DFT results

Compound; Space group; Case; Theory; Remark; Result
D019 titanium trialuminide; -; -; r²SCAN; -; "ωp (E ∥ a) 4.5 eV; Drude plasma energy ħω_p in the c direction 4.6 eV"
rhombohedral KZn4Sb3O12; R3; p-type transport; r2SCAN+SOC; The holes are so heavy that they may hop rather than move in bands, which the calculation assumes; "max. power factor/τ (T = 300 K) 12 ×10¹⁰ W/(m K² s); max. power factor/τ (T = 600 K) 14 ×10¹⁰ W/(m K² s); max. power factor/τ (T = 900 K) 13 ×10¹⁰ W/(m K² s)"
rhombohedral RuCo3Ni3(11-20) surface; R3m; t_film = 3.8 Å; PBEsol; -; γ_surf 2.79 J/m2
La5RuAg; C2/c; -; r²SCAN; -; "mean La Bader volume 30.2 Å3; mean Ru Bader volume 31.6 Å3; mean Ag Bader volume 36.4 Å3"
monoclinic Na3NdTm2Se6; C2/m; -; r2SCAN+rVV10; -; E_form -1.97 eV/atom
B2 MnZn; Pm-3m; -; r²SCAN; -; E_form -0.11 eV/atom
TiTaB2; Amm2; -; r²SCAN; -; "ωp 5.0 eV; r.m.s. band velocity at the Fermi level 0.53 ×10⁶ m/s; spin-summed Fermi-level DOS 0.37 per eV per atom; λep 0.30; transport e-ph coupling strength (λtr) 0.32; phonon energy at which the cumulative transport electron-phonon coupling reaches half its total 36 meV"
tetragonal ordered Sn0.8Ge0.2Te; I4; sheared by +3.38% between the [100] and [001] axes; PBEsol; -; lowest Γ-point phonon frequency excluding acoustic modes (imaginary reported as negative) 35.91 cm⁻¹
RuP2(101)/Si(100) heterointerface; -; -; r2SCAN+rVV10 with HSE06 band edges; -; "barrier height for holes going from RuP2 to Si -0.360 eV; barrier height for electrons going from Si to RuP2 -0.430 eV"
LiMg2Cr8GaC4; Ama2; -; r²SCAN; -; "modulus of elasticity in shear 86 GPa; Young's modulus E 202 GPa"
monoclinic InVO2(SeO3)2; Pm; p-type transport; r2SCAN+SOC; -; "thermoelectric power (TEP) at 600 K with doping of 1e+18 per cubic centimetre 706 μV/K; thermoelectric power (TEP) at 600 K with doping of 1e+19 per cubic centimetre 508 μV/K; thermoelectric power (TEP) at 600 K with doping of 1e+20 per cubic centimetre 311 μV/K; thermoelectric power (TEP) at 600 K with doping of 1e+21 per cubic centimetre 132 μV/K"
orthorhombic gallium orthovanadate (GaVO4); Cmcm; -; r²SCAN; -; high-frequency dielectric constant ε∞ (r2SCAN) 4.14